Compound; Symmetry; Method; Remark; Result
bismuth magnesium tantalum oxide (BiMgTaO6); P-421m, tetragonal; r²SCAN; -; "conventional cell volume 434.9 Å³; number of atoms in the cell 36"
IrCo; R-3m; GGA-PBEsol; -; "conventional cell volume (hexagonal axes) 74.65 Å³; number of formula units Z 3"
Hf2GeSiO8; C2/m, monoclinic; SevenNet-l3i5 (machine-learned potential); -; "conventional cell volume 258.2 Å³; number of atoms in the cell 24; volume per atom 10.76 Å³"
CsCl-type NiAl; -; GGA-PBEsol; -; conventional cell volume (Z = 1) 23.55 Å³
GeSi4C5; R3m, rhombohedral; rev-vdW-DF2; -; conventional cell volume (hexagonal axes, 30 atoms) 353.4 Å³
B2 RuTi; Pm-3m; SCAN; -; "conventional cell volume 28.67 Å³; number of atoms in the cell 2"
TiSn2O6; P-31m; DFT-LDA; -; "conventional cell volume (Z = 1) 99.80 Å³; volume per atom 11.09 Å³"
Cu3Au-type VPt3; -; PET-OMat-S (machine-learned potential); -; "conventional cell volume 60.10 Å³; number of formula units Z 1"
LaSiBO5; P3121, trigonal; r²SCAN; -; "conventional cell volume 275.0 Å³; number of formula units Z 3"
ZrTi3O8; P1; MACE-MPA-0+D3(BJ) (machine-learned potential); doubtful: the cells may differ in a second way, such as a distortion that only some of them made, so their differences needn't come from the stated change; "conventional cell volume 148.9 Å³; number of formula units Z 1"
Cu3AuIn intermetallic; Imma, orthorhombic; r²SCAN; -; "conventional cell volume 293.2 Å³; number of atoms in the cell 20"
iron aluminum silicide (Fe2AlSi); P21, monoclinic; r²SCAN; -; conventional cell volume (8 atoms) 94.88 Å³
Al5P2SbAs2; C2, monoclinic; GGA-PBEsol; -; "conventional cell volume 458.5 Å³; number of formula units Z 2"
bismuth selenide (Bi2Se3); R-3m, rhombohedral; GFN1-xTB (tight binding); -; conventional cell volume (hexagonal axes, Z = 3) 367.9 Å³
Ni7GeSb2; I4/mmm, tetragonal; r²SCAN; -; "conventional cell volume 273.8 Å³; number of formula units Z 2; volume per atom 13.69 Å³"
lead hafnium niobium oxide (Pb2HfNbO6); P4/mmm, tetragonal; DFT-LDA; -; "conventional cell volume 132.4 Å³; number of atoms in the cell 10"
lanthanum scandium oxide (LaScO3); C2/m, monoclinic; CHGNet 0.3.0 (machine-learned potential); -; "conventional cell volume (Z = 4) 286.0 Å³; volume per atom 14.30 Å³"
Zn2P2O7; P21/c, monoclinic; PET-OMat-S (machine-learned potential); -; conventional cell volume (22 atoms) 256.9 Å³
rubidium potassium sulfide (RbKS3); Cmc21, orthorhombic; revTPSS; -; "conventional cell volume 586.8 Å³; number of atoms in the cell 20"
Nb5Ga2Al intermetallic; I4/mcm, tetragonal; r²SCAN; -; "conventional cell volume (Z = 4) 546.6 Å³; volume per atom 17.08 Å³"
lithium iron titanium oxide (LiFeTi2O6); R3, rhombohedral; MACE-MPA-0 (machine-learned potential); not the ground state; "conventional cell volume (hexagonal axes) 312.6 Å³; number of atoms in the cell 30"
InTaO2S2; Cmmm, orthorhombic; PET-MAD-S 1.6 (machine-learned potential); -; "conventional cell volume (Z = 2) 198.3 Å³; volume per atom 16.53 Å³"
Ta2Nb2CN3; Cm, monoclinic; GGA-PBEsol; -; "conventional cell volume 168.8 Å³; number of atoms in the cell 16"
CaTi2InGa3 intermetallic; Fmm2, orthorhombic; PET-OMat-S (machine-learned potential); -; conventional cell volume (28 atoms) 537.3 Å³
PbSnSeS; Pmm2; r2SCAN+rVV10+SOC; -; conventional cell volume (Z = 2) 213.7 Å³
sodium indium tantalum sulfide (NaInTa2S4); R-3m, rhombohedral; r2SCAN+rVV10; -; conventional cell volume (hexagonal axes, 24 atoms) 459.6 Å³
cesium sodium zinc phosphide (CsNaZn2P2); P4mm, tetragonal; MACE-MPA-0 (machine-learned potential); -; "conventional cell volume 150.4 Å³; number of formula units Z 1"
yttrium magnesium beryllium silicide (YMg2Be3Si3); P-6m2, hexagonal; r²SCAN; -; "conventional cell volume 144.8 Å³; number of atoms in the cell 9"
SiSn; Pmm2; SOGGA; -; "conventional cell volume 212.1 Å³; number of formula units Z 4; volume per atom 26.51 Å³"
MgCd3S2Se2; R3m, rhombohedral; HSE; -; "conventional cell volume (hexagonal axes) 636.4 Å³; number of atoms in the cell 24"
RbGaC9Te2; Fmmm; r2SCAN+rVV10; -; "conventional cell volume 1922 Å³; number of formula units Z 8"
graphite (C); P63/mmc; r2SCAN0; -; "conventional cell volume 36.80 Å³; number of atoms in the cell 4"